Simulation summary

Hf2Zr2Pd (#12)
functional: r2SCAN
unscreened plasma energy of free electrons: 3.86 eV
least unscreened plasma energy over polarisations: 3.41 eV
lowest plasmon: 15.89 eV
plasmonic quality −ε1/ε2 at 633 nm: 0.30
sunlight absorbed by an opaque piece: 37 %
daylight through a 10 nm film: 25 %